YCu2AlGe [I4mm] by r²SCAN -> ε″ (interband, 3 eV) 12, ε″ (interband, 5 eV) 9.4
Nb2MnFeIr2Al2 [P-4m2] by MS1 -> electronic density of states near the Fermi level (within about 0.2 eV) 0.190 states/eV per atom, spin polarisation near the Fermi level 84.59 %, largest local magnetic moment (spin contribution) 1.360 Bohr magnetons
B8 MgTe, Sb at the Te position (Sb_Te) by HSE06 (remark: further charges may be stable) -> E(3+/+) - E_VBM 0.01 eV, E_CBM - E(3+/+) 1.50 eV, E(+/0) - E_VBM 0.20 eV, E_CBM - E(+/0) 1.31 eV, E(0/-) - E_VBM 0.38 eV, E_CBM - E(0/-) 1.13 eV
Sc3TaNb2C6 [C2/m] by r²SCAN -> Re(ε) at 633 nm 3.4, imaginary relative permittivity (2nk) at 633 nm 16
CsNbF6 [R-3] by r²SCAN -> ab-plane effective electron mass 35 m0, electron effective mass along [001] 37 m0
CaMgPb [Pnma], (101) surface, ending in Pb over Ca by r²SCAN -> mean of the two principal surface stresses (tension positive) 0.3 N/m
Mg2Ag5In3 [C2/m] by r²SCAN -> n(Ag 4d) per atom summed over filled states 9.8, E_F-referenced center of mass of the occupied Ag 4d partial DOS -5.34 eV, n(In 5s) per atom summed over filled states 1.4, E_F-referenced center of mass of the occupied In 5s partial DOS -5.74 eV, n(In 5p) per atom summed over filled states 2.7, E_F-referenced center of mass of the occupied In 5p partial DOS -3.12 eV
Pu3MgAu4 [Pmmm] by r²SCAN -> ΔH_f -0.6 eV/atom